First-principles data

HSE predicts that the Mn-Au-Ni compound Mn2Au4Ni3 [C2/m, #12] has a formation energy of -0.2 eV/atom.

r²SCAN gives the Ti-Nb-Ga compound Ti2NbGa [P4/mmm, #123] a formation energy of -0.3 eV/atom.

r²SCAN gives AlSbSSe3 [P1] a formation energy of -0.5 eV/atom.

PET-OMAD-S (machine-learned potential) predicts that the magnesium beryllium zinc sulfide MgBe2Zn2S5 [R3m, #160] has a formation energy of -1.0 eV/atom.